Calculated properties

At the r2SCAN, Reuss's bound at 300 K level, TaLiTeO6 (R3) shows a Reuss bulk modulus at 300 K by r2SCAN of 115.8 GPa.